First-principles data

Within r2SCAN meta-GGA, PbB₂SnO₆ (R3̄) is found to have a conventional cell volume (hexagonal axes, Z = 3) of 364.3 Å³.
Within MACE-MPA-0 (machine-learned potential), MgPbSn₄SeS₅ (Pm) is found to have a conventional cell volume (12 atoms) of 303.3 Å³.
lutetium trihydride (P3̄c1) was studied in r2SCAN meta-GGA, where its cell volume (Z = 6) equals 205.9 Å³.
ordered AlAs₀.₂₅Sb₀.₇₅ (Pmm2) was studied in TPSS, where its unit cell volume (8 atoms) equals 224.9 Å³.
Within SCAN, BaSr₄Ti₈Sn₃O₂₄ (Pmm2) is found to have a cell volume (Z = 1) of 523.2 Å³.
Within HSE06 hybrid DFT, BaGeTeO₆ (P312) is found to have a volume of the conventional unit cell (Z = 1) of 131.6 Å³.
Within r2SCAN+rVV10, ordered Hf₀.₅Ti₀.₅OS (P2₁) is found to have a unit cell volume (12 atoms) of 169.3 Å³.
Within GGA-PBEsol, ordered Mg₀.₅Zn₀.₅O (P3m1) is found to have a unit cell volume (4 atoms) of 47.31 Å³.
Within MACE-MPA-0 (machine-learned potential), La₃NbO₇ (Cmcm) is found to have a volume of the conventional unit cell (44 atoms) of 670.0 Å³.
Within r2SCAN meta-GGA, Sc2InGaO6 (R3) is found to have a unit cell volume (hexagonal axes) of 344.4 Å³ and a number of atoms in the cell of 30.
InGaPAs (P3m1) was studied in DFT-LDA, where its cell volume equals 93.97 Å³, its number of formula units Z equals 1 and its volume per atom equals 23.49 Å³.
Within DFT-LDA, TiNi₂ (Fd3̄m) is found to have a cell volume (Z = 8) of 281.4 Å³.
Ga₂B₂AsPSb₂ (C2) was studied in MS-PBEl, where its unit cell volume equals 316.4 Å³ and its number of formula units Z equals 2.
Within optB88-vdW, KInS₂ (C2/c) is found to have a unit cell volume (Z = 16) of 1809 Å³.
Cu2B2S2TeSe (C2) was studied in rev-vdW-DF2, where its volume of the conventional unit cell (16 atoms) equals 269.7 Å³ and its volume per atom equals 16.85 Å³.
Within HSE06 hybrid DFT, Zr₂As (I4/mmm) is found to have a volume of the conventional unit cell (Z = 4) of 234.1 Å³.
Within GGA-PBEsol, hcp vanadium is found to have a conventional cell volume (2 atoms) of 26.64 Å³.
platinum tribromide (C2/c) was studied in PET-OMat-S+D3(BJ) (machine-learned potential), where its cell volume equals 856.7 Å³, its number of atoms in the cell equals 32 and its volume per atom equals 26.77 Å³.
Within r2SCAN meta-GGA, CmZnAsO (P4/nmm) is found to have a unit-cell volume (8 atoms) of 143.2 Å³ and a volume per atom of 17.90 Å³.
Ta₂MoMnRu₂ (I4mm) was studied in GGA-PBEsol, where its unit cell volume (24 atoms) equals 351.7 Å³.
Within r2SCAN meta-GGA, Ca₂CuTaO₆ (P2₁/c) is found to have a unit cell volume of 228.6 Å³ and a number of formula units Z of 2.
Cu2ZnIn2S5 (Cm) was studied in r2SCAN+rVV10, where its unit cell volume equals 412.6 Å³ and its number of atoms in the cell equals 20.
Within r2SCAN+U, Sr₄Fe₃ReO₁₂ (Im3̄m) is found to have a unit cell volume (40 atoms) of 491.2 Å³ and a volume per atom of 12.28 Å³.
Within PET-OMat-S (machine-learned potential), PbCdSn₂Se₄ (Imma) is found to have a unit cell volume of 878.6 Å³ and a number of formula units Z of 4.